Q: What does HSE06 with spin–orbit coupling give for free holes in SrInAs (Pnma)?
A: The maximum power factor per unit relaxation time (PF/τ) at 300 K is 4.2 ×10¹⁰ W/(m K² s), the maximum power factor per unit relaxation time (PF/τ) at 600 K is 9.5 ×10¹⁰ W/(m K² s) and the maximum power factor per unit relaxation time (PF/τ) at 900 K is 13 ×10¹⁰ W/(m K² s).

Task: estimate the HSE06 with spin–orbit coupling result for electrons in BaBPO5 (P3121).
Answer: maximum power factor per unit relaxation time (PF/τ) at 300 K 2.9 ×10¹⁰ W/(m K² s), maximum power factor per unit relaxation time (PF/τ) at 600 K 7.9 ×10¹⁰ W/(m K² s) and maximum power factor per unit relaxation time (PF/τ) at 900 K 13 ×10¹⁰ W/(m K² s)

Q: What does r2SCAN with spin–orbit coupling give for electrons in the conduction band of Mg$_2$HfO$_4$ (C2/m)?
A: The maximum power factor per unit relaxation time (PF/τ) at 300 K is 3.3 ×10¹⁰ W/(m K² s), the maximum power factor per unit relaxation time (PF/τ) at 600 K is 9.0 ×10¹⁰ W/(m K² s) and the maximum power factor per unit relaxation time (PF/τ) at 900 K is 16 ×10¹⁰ W/(m K² s).

Q: What does r2SCAN with spin–orbit coupling give for electrons in the conduction band of monoclinic Sr$_2$CaWO$_6$?
A: The maximum power factor per unit relaxation time (PF/τ) at 300 K is 14 ×10¹⁰ W/(m K² s), the maximum power factor per unit relaxation time (PF/τ) at 600 K is 32 ×10¹⁰ W/(m K² s) and the maximum power factor per unit relaxation time (PF/τ) at 900 K is 40 ×10¹⁰ W/(m K² s).